Calculated properties

When monoclinic MnCo5Pt4 (space group No. 11) is calculated with DFT-r2SCAN, the total magnetic moment per formula unit is 14.92 μB. When tetragonal rubidium orthosilicate (space group No. 82) is calculated with r2SCANh, the total magnetic moment per formula unit is 0.00 μB. When trigonal InSiS3 (space group No. 162) is calculated with HSE06+D3, the total magnetic moment per formula unit is 0.00 μB. When rhombohedral lead titanate (space group No. 160) is calculated with r2SCANh, the total magnetic moment per formula unit is 0.00 μB. When monoclinic Y5Se2S5 (space group No. 12) is calculated with r2SCAN+rVV10, the total magnetic moment per formula unit is 0.00 μB. When monoclinic TlV5Se8 (space group No. 8) is calculated with r2SCAN+rVV10 (remark: the magnetic order is undecided), the total magnetic moment per formula unit is 2.00 μB. When tetragonal Y4Fe3CoB4 (space group No. 115) is calculated with DFT-r2SCAN (remark: the magnetic order is undecided), the total magnetic moment per formula unit is 4.38 μB. When Li2BaBr4 (space group I-42m) is calculated with r2SCAN+rVV10, the total magnetic moment per formula unit is 0.00 μB. When antiperovskite Mg3BiN is calculated with DFT-r2SCAN, the total magnetic moment per formula unit is 0.00 μB. We ran DFT-HSE06 on monoclinic Ag2Ga2Se3S (space group No. 5) and found that its total magnetic moment per formula unit is 0.00 μB. We ran r2SCAN+rVV10 on La2CoIrGe2 (space group P-4m2) (remark: another spin order may be lower) and found that its total magnetic moment per formula unit is 0.62 μB. We ran DFT-r2SCAN on trigonal BaGa4O7 (space group No. 163) and found that its total magnetic moment per formula unit is 0.00 μB. We ran DFT-PBE on monoclinic Cs4Pb4Sn5 (space group No. 8) and found that its total magnetic moment per formula unit is 0.00 μB. When Li3Cr4O8 (space group R-3m) is calculated with PBE+U (remark: other calculations of this phase find no net moment), the total magnetic moment per formula unit is 10.99 μB. We ran r2SCAN+rVV10 on monoclinic Ba2Ag2Te3 (space group No. 12) and found that its total magnetic moment per formula unit is 0.00 μB. We ran r2SCAN+rVV10 on Hg4SiS6 (space group Cc) and found that its total magnetic moment per formula unit is 0.00 μB.